When Ag$_{2}$InSn (space group #38) is calculated with r2SCAN, the volume is 21.6 Å³ per atom. When the (10-12) surface of CaZn2Sb2 (space group P-3m1) (ending in Sb over Zn) is calculated with r2SCAN+rVV10, the outer atoms move out from slab middle (Sb) is 0.17 Å. When Sr$_{2}$AlTe$_{4}$ (space group #11) is calculated with r2SCAN+rVV10, the field gradient Vzz (Al) is 2.10 ×10²¹ V/m², the field gradient's asymmetry (Al) is 0.24, the quadrupole coupling size (Al) is 7.45 MHz and the highest NQR line (Al) is 2.21 MHz. We ran PBEsol on VFeSb (space group F-43m) and found that its lowest optical phonon at the zone centre (negative if imaginary) is 223.1 cm⁻¹, its mean lattice thermal conductivity at 300 K is 23.91 W/(m K) and its mean lattice thermal conductivity at 300 K with a single isotope of each element is 24.15 W/(m K). Measurements on VFeSb (F-43m) find a thermal conductivity of 13 W/(m K) (half-Heusler, 298 K). We ran r2SCAN on ScZr$_{3}$F$_{15}$ (space group #167) and found that its mean Bader charge (Sc) is 2.29 e, its mean Bader charge (Zr) is 2.95 e and its mean Bader charge (F) is -0.74 e. We ran r2SCAN on CuAgAu$_{2}$ (space group #123) and found that its reflectance (450 nm) is 48 %, its reflectance (550 nm) is 64 %, its reflectance (633 nm) is 81 % and its reflectance (650 nm) is 85 %. We ran r2SCAN+rVV10 with HSE06 band edges on a film of RuAl(110) on corundum-type Al$_{2}$O$_{3}$(0001) and found that its electron barrier is 5.07 eV. We ran r2SCAN on delta-Ni$_{2}$Si and found that its rms displacement along one axis at 298 K (Ni) is 0.074 Å and its rms displacement along one axis at 298 K (Si) is 0.076 Å. We ran r2SCAN on SrGdAlO$_{4}$ (space group #63) and found that its shear modulus is 94 GPa and its Young's modulus is 237 GPa. We ran r2SCAN+U on Ca$_{2}$MgMn$_{2}$O$_{8}$·2H$_{2}$O (space group #2) and found that its electron effective mass is 3.90 electron masses. When a W-for-Sb substitution in BiSnSbO$_{6}$ (space group #149) is calculated with r2SCAN with HSE06 band edges (remark: further charges may be stable), the unpaired electrons (charge +1) is 0.00 and the unpaired electrons (charge 0) is 1. When Cd$_{2}$Hg$_{2}$STe$_{3}$ (space group #156) (+1% biaxial strain in the (0001) plane) is calculated with SevenNet-0 (machine-learned potential), the energy relative to the unstrained cell is 1.091 meV/atom and the mean in-plane stress, positive in tension is 0.512 GPa. When KSc(SeO3)2 (space group Pnma) is calculated with r2SCAN, the hole mass (along a) is 1.2 m_e, the hole mass (along c) is 2.3 m_e and the hole mass (along b) is 5.9 m_e. When Na(NO3)2(O2) (space group P-1) is calculated with r2SCAN+rVV10, the electron mass (along [1−1−1]) is 5.0 m_e. We ran MACE-MPA-0 (machine-learned potential) on LiTiPtTl (space group #216) and found that its bulk modulus is 139 GPa. We ran MACE-MPA-0+D3(BJ) (machine-learned potential) on Rb2ReCl6 (space group Fm-3m) (remark: not the ground state) and found that its volume is 27.9 Å³ per atom.